DFT results

| Formula | Symmetry | Theory | Result |
|---|---|---|---|
| LiBaN | #29 | r²SCAN+rVV10 | volume of the unit cell 435.8 Å³; number of atoms in the cell 24; volume per atom 18.16 Å³ |
| SnTiO4 | #216 | PBEsol | volume of the conventional unit cell 637.7 Å³; number of formula units Z 4 |
| scheelite ZrGeO4 | - | r2SCAN | volume of the unit cell (24 atoms) 252.2 Å³; volume per atom 10.51 Å³ |
| YAl2B3N6 | #187 | r²SCAN+D3(BJ) | unit-cell volume (Z = 1) 138.0 Å³ |
| TaNbAl6 | #12 | r2SCAN | unit cell volume 251.2 Å³; number of formula units Z 2; volume per atom 15.70 Å³ |
| ScTiW | #74 | r2SCAN | unit cell volume (12 atoms) 227.4 Å³ |
| ZrPdGa | P63/mmc | LDA | unit cell volume (Z = 2) 96.93 Å³; volume per atom 16.16 Å³ |
| Pb4SSe2Te | #121 | r2SCAN | unit cell volume 652.4 Å³; number of formula units Z 2 |
| BeZrIrAl | #111 | r2SCAN | unit cell volume (16 atoms) 242.8 Å³ |
| SrCaPt3Zn | #160 | HSE06 | unit cell volume (hexagonal axes, 18 atoms) 346.7 Å³ |
| Cs2CuF6 | #139 | r2SCAN | cell volume (Z = 2) 356.0 Å³ |
| Li2IrReO6 | #146 | PBEsol | cell volume V (hexagonal axes, 30 atoms) 295.6 Å³ |
| Li2SeCl6 | #5 | r²SCAN+rVV10 | unit-cell volume 400.9 Å³; number of atoms in the cell 18 |
| BiAuO2 | #13 | r2SCAN | unit-cell volume (16 atoms) 307.0 Å³; volume per atom 19.19 Å³ |
| NaY(IO3)4 | #9 | r²SCAN+rVV10 | volume of the conventional unit cell 2136 Å³; number of atoms in the cell 144 |
| SrHf2CoP4 | #166 | r2SCAN | unit-cell volume (hexagonal axes) 921.1 Å³; number of formula units Z 6 |
| Rb5AgO2S | P4/mmm | r²SCAN-L | unit cell volume 283.7 Å³; number of atoms in the cell 9; volume per atom 31.52 Å³ |
| Mg8Ni5O16 | Pmmm | HSE06 | unit cell volume 281.9 Å³; number of atoms in the cell 29 |
| YMn2Ga2C | #123 | HSE06 | unit cell volume (Z = 1) 92.40 Å³ |
| NaTlS2 | #187 | r2SCAN | unit cell volume 105.6 Å³; number of formula units Z 1 |
| Zr4TiGa | P4/mmm | r2SCAN | unit-cell volume (6 atoms) 125.2 Å³ |
| La3YO4F4 | #107 | r2SCAN | cell volume 370.2 Å³; number of formula units Z 2 |
| LaCr3 | P4/nmm | r2SCAN | unit cell volume (16 atoms) 343.5 Å³ |
| zinc blende CdS | - | r²SCAN+D4 | conventional cell volume 200.8 Å³; number of formula units Z 4; volume per atom 25.10 Å³ |